DFT results

Calculations on InB₃As₄ (No. 115) with MACE-MPA-0 (machine-learned potential) (remark: doubtful: it relaxed to a cell whose proportions differ from the given one's by over 8%) yield an average volume per atom of 16.9 Å^3/atom.